{"formula": "SnPd5", "sg": "C2/m", "xc": "DFT-PBEsol", "volume of the conventional unit cell (Z = 2) [Å³]": 183.1, "volume per atom [Å³]": 15.26}